* BaSrRu2Ir2O12 in C2: PBEsol cell volume (36 atoms) 512.0 Å³
* iron orthotantalate in C2/m, No. 12: r2SCAN cell volume (24 atoms) 306.5 Å³
* intermetallic Li2MgGa2 in R-3m, No. 166: r2SCAN cell volume (hexagonal axes, 15 atoms) 240.2 Å³, volume per atom 16.01 Å³
* Ta2WTi3 in Amm2: r2SCAN cell volume 206.1 Å³, number of atoms in the cell 12, volume per atom 17.17 Å³
* scheelite-type RbO4I: MACE-MPA-0 (machine-learned potential) cell volume 505.7 Å³, number of atoms in the cell 24, volume per atom 21.07 Å³
* Pb2ZnO2Cl2 in C2/m, No. 12: vdW-DF3-opt2 cell volume (Z = 2) 279.5 Å³
* SbAlBP3 in Imm2, No. 44: PBEsol cell volume 235.2 Å³, number of formula units Z 2
* beryllium lead tin phosphide Be2PbSnP4 in I-4, No. 82: r2SCANh cell volume (Z = 2) 324.0 Å³, volume per atom 20.25 Å³
* (HF)(ClF) in Cmc21: r2SCAN+D4 cell volume (Z = 4) 242.4 Å³, volume per atom 15.15 Å³
* CrB-type tantalum monoboride: RPBE cell volume 92.22 Å³, number of atoms in the cell 8
* uranium nickel germanide UNi6Ge6 in P6/mmm, No. 191: r2SCAN cell volume (Z = 1) 179.9 Å³
* HgTe in P3221: LDA cell volume 173.1 Å³, number of formula units Z 3
* Nb3SbS6 in P-62m, No. 189: r2SCAN+rVV10 cell volume 203.0 Å³, number of atoms in the cell 10
* tin cadmium oxide SnCdO2 in P4mm, No. 99: PBE+D3(BJ) (remark: doubtful) cell volume 66.71 Å³, number of formula units Z 1
* rubidium sodium ruthenium fluoride RbNaRuF6 in P312, No. 149: r2SCAN cell volume (9 atoms) 164.4 Å³
* CsGeCl3 in R3m: PBEsol cell volume (hexagonal axes) 442.8 Å³, number of formula units Z 3
* bcc palladium: PW91 cell volume (2 atoms) 30.93 Å³, volume per atom 15.47 Å³
* GeSb2Te4 in R-3m: PBEsol cell volume (hexagonal axes) 604.3 Å³, number of atoms in the cell 21
* cesium rubidium gold bromide Cs3Rb3Au2Br4 in C2/m, No. 12: MACE-MPA-0 (machine-learned potential) cell volume 1094 Å³, number of formula units Z 2, volume per atom 45.60 Å³
* Hf2N2Se in P63/mmc: PBEsol cell volume (10 atoms) 146.4 Å³
* lead mercury sulfide Pb4HgS5 in I4, No. 79: HSE06 cell volume 515.9 Å³, number of formula units Z 2
* iron cobalt silicide FeCoSi4 in R-3m, No. 166: PBEsol cell volume (hexagonal axes, 18 atoms) 226.8 Å³
* Cd2GeO4 in Pna21: r2SCAN+rVV10 cell volume (Z = 4) 363.2 Å³
* Na2(BF4)(BH4) in Amm2, No. 38: r2SCAN cell volume (Z = 2) 265.4 Å³